Na<sub>2</sub>PdC<sub>2</sub> [No. 164], under uniaxial strain of -1.2% in the [0001] direction by DFT-r2SCAN → volume per atom 18 Å^3/atom
Sr<sub>5</sub>P<sub>2</sub>O<sub>2</sub> [No. 139] by DFT-r2SCAN → volume per atom 25 Å^3/atom